DFT results

* baddeleyite-type titanium dioxide, uniaxial strain ε = +2% along [010]: GGA-PBEsol m_h* (harmonic average over directions) 0.975 m_e, strain energy 3.473 meV per atom, axial stress under uniaxial loading (tensile positive) 6.065 GPa [lab value: unstrained TiO2 (anatase, I41/amd): hole mass 0.8 m_e]
* C7H6Cl4N2O2 [Cc], under 4 GPa pressure: rVV10 (remark: doubtful: two programs disagree under rVV10) m_h* (harmonic average over directions) 5.277 m_e
* Cd2 O1 Se1 [P-4m2]: HSE (remark: doubtful) m_h* (harmonic average over directions) 0.852 m_e
* As3 Ir4 Sb1 Se4 [R3]: r²SCAN m_h* (harmonic average over directions) 0.455 m_e, highest phonon frequency at q = 0 for the cell used in the calculation 270.4 cm^-1, formation energy referenced to the P213 phases of IrSbSe and IrAsSe 23.96 meV per atom
* ordered Cd0.25Zn0.75S0.5Se0.5 [Pmm2]: GGA-PBEsol m_h* (harmonic average over directions) 0.282 m_e, G_Hill 26.29 GPa, modulus of elasticity (Hill average) 69.80 GPa, Poisson's ratio (Hill) 0.327, speed of sound (longitudinal, polycrystalline) 4.527 km/s
* C5 Fe1 O5 [C2/c], +2% equibiaxial strain in (001), other strain components zero: HSE06+D3 (remark: doubtful) m_h* (harmonic average over directions) 7.614 m_e
* ordered AcOBr0.25Cl0.75 [I4mm]: HLE17 (remark: doubtful) m_h* (harmonic average over directions) 2.508 m_e
* ordered AgCl0.75Br0.25 [I-42m]: GFN1-xTB (tight binding) m_h* (harmonic average over directions) 1.483 m_e, G_Hill 5.42 GPa, modulus of elasticity (Hill average) 15.55 GPa, elastic tensor component C11 44.50 GPa, elastic tensor component C12 38.04 GPa
* As1 Ru1 Se1 [P2_1]: r²SCAN m_h* (harmonic average over directions) 0.873 m_e
* Cs1 O8 Sc1 Se2 [P-3m1], with the lattice vectors of ScTlSe2O8: MS2 (remark: doubtful) m_h* (harmonic average over directions) 2.886 m_e
* Zn4SnTe5 [Imm2]: GGA-PBEsol (remark: doubtful) m_h* (harmonic average over directions) 0.462 m_e
* SrAu2GeS2Se2 [P21212]: r²SCAN m_h* (harmonic average over directions) 0.660 m_e
* Ge1 Hf1 O8 Pb2 [Pmmm]: r²SCAN m_h* (harmonic average over directions) 2.217 m_e
* K1 Li1 Mo1 Se4 [I-4]: r²SCAN+rVV10 (remark: doubtful) m_h* (harmonic average over directions) 3.244 m_e
* ordered ZnSn0.75Si0.25P2 [C2], -1.2% (001) biaxial strain: GGA-PBEsol m_h* (harmonic average over directions) 0.224 m_e, strain energy 3.237 meV per atom, avg. in-plane stress (+ = tension) -1.961 GPa
* In7GaSe8 [Cm]: r²SCAN+D3(BJ) m_h* (harmonic average over directions) 0.232 m_e
* Lu1 O6 Sc3 [R3]: r²SCAN+rVV10 (remark: doubtful) m_h* (harmonic average over directions) 1.499 m_e
* ordered Hf0.5Zr0.5S0.75Se1.25 [P3m1]: LDA (remark: doubtful: the gap is so narrow that the bands may be inverted) m_h* (harmonic average over directions) 0.242 m_e
* ordered GaP0.2As0.8 [I-4m2]: MS1 m_h* (harmonic average over directions) 0.134 m_e
* Cs2RbKF4 [P2/m]: PBEsol+D3(BJ) (remark: doubtful) m_h* (harmonic average over directions) 2.185 m_e
* Br5 Cu1 K4 [R3m]: LDA (remark: doubtful: it relaxed to a cell whose proportions differ from the given one's by over 8%) m_h* (harmonic average over directions) 1.343 m_e
* ordered RbBa0.5Sr0.5I3 [R3]: r²SCAN+D4 m_h* (harmonic average over directions) 1.096 m_e
* Al3SbO7 [R3m]: rSCAN m_h* (harmonic average over directions) 2.469 m_e
* As1 B1 Br1 H5 [Cmc2_1]: r²SCAN+rVV10 (remark: doubtful) m_h* (harmonic average over directions) 3.183 m_e